DFT results

compound	symmetry	system	theory	result
Ta3Nb3V2Ir8Ge8	Pm	(011) surface	DFT-r2SCAN	specific surface energy 2.1 J m-2
PdGeAs2	Cc	-	r²SCAN+rVV10	magnetic moment per atom 0.0 μB per atom
InZr4Te8	R-3m	-	r²SCAN+rVV10	elastic shear modulus 20.5 GPa; Young's modulus 47.7 GPa; Poisson's ratio (μ) 0.16; calculated density 5.87 g/cc; bulk modulus (K) 20.4 GPa; universal anisotropy 1.5
Ho2Re3Si5	P4/mnc	-	DFT-r2SCAN	occupation n_5d per Ho atom 2.3; centre of gravity of the occupied Ho 5d states with respect to the Fermi energy -3.11 eV; occupation n_5d per Re atom 6.3; centre of gravity of the occupied Re 5d states with respect to the Fermi energy -2.87 eV; occupation n_3p per Si atom 2.7; centre of gravity of the occupied Si 3p states with respect to the Fermi energy -4.16 eV
PaCu2In	Fm-3m	-	isotropic Eliashberg theory in r²SCAN	T_c (isotropic Migdal–Eliashberg) 0.0 K
Ce2N2H	P-3m1	-	DFT-r2SCAN	unscreened free-electron (Drude) plasma energy 0.58 eV; minimum principal-axis bare plasma energy ħω_p,min 0.41 eV; lowest plasmon energy 12.87 eV; opaque-surface solar absorptance α_sol 72 %; visible light transmittance of a 10 nm film 51 %; hyperbolic spectral bandwidth Δ(ħω) 0.00 eV
La4HfAs5	I4	-	optB88-vdW	calculated energy band gap 0.0 eV
RbAlVF6	Imma	-	r²SCAN+U	V/N 14 Å^3/atom
NiTiMoO6	P42nm	-	r²SCAN+U	calculated energy band gap 1.8 eV
BaIrAsF	P4/nmm	-	DFT-r2SCAN	V/N 20 Å^3/atom
Ni7Al	I4/mmm	-1.5% biaxial strain in the (100) plane	DFT-HSE06	magnetic moment per atom 0.6 μB per atom
Cu3TaTe4	P-43m	-	strained cells' stresses (r²SCAN+rVV10)	longitudinal modulus C_L as entered in AMSET 71 GPa